DFT results

| compound | space group | case | functional | result |
|---|---|---|---|---|
| Y2Ni12Ge7 | P-6 | no spin | r²SCAN+rVV10 | calculated energy band gap 0.00 eV |
| F$_3$O$_3$TeTl$_3$ | R3m, rhombohedral | - | r²SCAN | energy offset between the first and second valence bands 0.20 eV |
| As$_2$LaNi | Cmcm, orthorhombic | - | r²SCAN | elastic stiffness constant C$_{44}$ 28.4 GPa; elastic stiffness constant C$_{55}$ 27.1 GPa; elastic stiffness constant C$_{66}$ 65.9 GPa |
| Y2Ir2Al3 | C2/m | - | r²SCAN | electric field gradient (EFG) V$_{zz}$ at yttrium nuclei -10.4 ×10²¹ V/m²; (V$_{xx}$ − V$_{yy}$)/V$_{zz}$ at the Y site 0.30 |
| Sr2OI2 | Ibam | - | r²SCAN+rVV10 | Sr-projected ⟨ω$_{ph}$⟩ 119 cm⁻¹; O-projected ⟨ω$_{ph}$⟩ 349 cm⁻¹; I-projected ⟨ω$_{ph}$⟩ 68 cm⁻¹ |
| LaScSe3 | Pnma | - | r²SCAN+rVV10 | formation energy per atom -2.17 eV atom⁻¹ |
| AsGeNSr$_2$ | P2$_1$/m, monoclinic | T/K = 300 | r²SCAN | κ$_{ph}$ ∥ a 2.3 W/(m K); κ$_L$,b 3.1 W/(m K); lattice thermal conductivity along the c axis 2.2 W/(m K) |
| natrochalcite-type H$_3$Mo$_2$NaNi$_2$O$_{10}$ | - | - | r²SCAN+U | conduction-band effective mass at 3° from the a axis 2.7 mₑ; electron effective mass along b 9.1 mₑ; electron mass 3° off the ab-plane normal 25 mₑ |
| MnTa$_2$Ti | P4/mmm, tetragonal | - | HSE06 | softest optical mode frequency at q = 0 (negative if unstable) 106.3 cm⁻¹ |
| Fe3Co4 | C2/m | double counting: fixed, kelvin: 600 | r²SCAN+DMFT at 600 K with a fixed double counting | magnetic-ion share of the DMFT DOS at the gap edge where that share is smaller (0 if gapless or if a wide band sets the gap) 0.00 % |
| Cs2AuNbS4 | Fddd | - | r²SCAN+rVV10 | occupation n_5p per Cs atom 6.0; DOS-weighted average of E − E$_{VBM}$ over occupied Cs 5p states -8.27 eV; occupation n_5d per Au atom 9.5; DOS-weighted average of E − E$_{VBM}$ over occupied Au 5d states -3.78 eV; occupation n_4d per Nb atom 4.0; occupation n_3p per S atom 4.7 |
| BSc$_4$Se$_3$ | Cmmm, orthorhombic | - | r²SCAN | occupation n_3d per Sc atom 1.8; E$_F$-referenced center of mass of the occupied Sc 3d partial DOS -2.90 eV; occupation n_2p per B atom 2.9; E$_F$-referenced center of mass of the occupied B 2p partial DOS -1.43 eV; occupation n_4p per Se atom 4.8; E$_F$-referenced center of mass of the occupied Se 4p partial DOS -4.54 eV |